| Crystal | Theory | Remark | Result |
|---|---|---|---|
| film of ZnSe (110) on RbLuS2 (10-14) | r²SCAN+rVV10 | - | ideal work of separation (W_sep) 0.526 J/m2; shortest interfacial contact distance 2.37 Å; interfacial dipole energy 1.23 eV |
| film of In (110) on LaPt2 (111), coincidence cell 4 | r²SCAN+rVV10 | - | ideal work of separation (W_sep) 2.42 J/m2; shortest interfacial contact distance 2.69 Å; CPD 0.323 eV |
| film of Ca (110) on RuSb2 (110) | r²SCAN+rVV10 | this method failed a lab check: work of separation | ideal work of separation (W_sep) 2.35 J/m2 |
| Pa-3 SrN2O6(111) on Cmc21 Zn2PN3(100) | r²SCAN+rVV10 | - | ideal work of separation (W_sep) 0.330 J/m2; shortest interfacial contact distance 2.16 Å; interfacial dipole energy -0.460 eV |
| film of BaAgP (0001) on GeSe (100) | r²SCAN+rVV10 | - | ideal work of separation (W_sep) 0.631 J/m2; shortest interfacial contact distance 3.46 Å |
| film of Sr (10-10) on LaSe (100) | r²SCAN+rVV10 | - | ideal work of separation (W_sep) 0.730 J/m2; shortest interfacial contact distance 3.04 Å; CPD 0.332 eV |
| film of CdCl2 (0001) on Al4CO4 (110) | r²SCAN+rVV10 | - | ideal work of separation (W_sep) 0.346 J/m2; shortest interfacial contact distance 2.19 Å; interfacial dipole energy -0.440 eV |
| film of TlBiS2 (01-12) on Sb2Te3 (0001), coincidence cell 2 | r²SCAN+rVV10 | - | ideal work of separation (W_sep) 0.339 J/m2; shortest interfacial contact distance 3.54 Å; interfacial dipole energy 0.161 eV |
| film of BaS (100) on BaO (100) | r²SCAN+rVV10 | - | ideal work of separation (W_sep) 0.393 J/m2; shortest interfacial contact distance 2.63 Å; interfacial dipole energy 0.630 eV |
| film of Co2FeGa (111) on Ru (0001) | r²SCAN+rVV10 | - | ideal work of separation (W_sep) 4.59 J/m2; shortest interfacial contact distance 2.32 Å; CPD -0.810 eV |
| Mo2N (100) (anti-anatase type)/In (101) interface | r²SCAN+rVV10 | - | separation work 2.14 J/m2; work of adhesion (capped at twice the metal surface energy) 1.03 J/m2; wetting angle 0 degrees; separation between the metal and substrate slabs 2.37 Å |
| LiCl (110) (rock salt type)/Ni (001) interface | r²SCAN+rVV10 | this method failed a lab check: a work of adhesion's change between two substrates | separation work 0.82 J/m2; work of adhesion (capped at twice the metal surface energy) 0.82 J/m2; wetting angle 136 degrees |
| film of MgF2 (110) on cubic CuI (110) | r²SCAN+rVV10 | - | ideal work of separation (W_sep) 0.179 J/m2; shortest interfacial contact distance 2.43 Å; interfacial dipole energy 0.0196 eV |
| film of NbSe2 (0001) on Mo (110), coincidence cell 3 | r²SCAN+rVV10 | - | ideal work of separation (W_sep) 2.27 J/m2; shortest interfacial contact distance 2.50 Å; CPD 1.18 eV |
| film of ZrSiO4 (110) on cubic SrZrO3 (100) | r²SCAN+rVV10 | - | ideal work of separation (W_sep) 1.24 J/m2; shortest interfacial contact distance 2.07 Å; interfacial dipole energy 2.05 eV |
| C2/m Y2Si2O7(010) on Fm-3m ZrO2(111) | r²SCAN+rVV10 | - | ideal work of separation (W_sep) 1.03 J/m2; shortest interfacial contact distance 2.11 Å; interfacial dipole energy -1.01 eV |